r²SCAN gives the (103) surface of YScGa4 (Imm2) a r2SCAN energy change on adsorption of N2 without dissociation of -0.61 eV.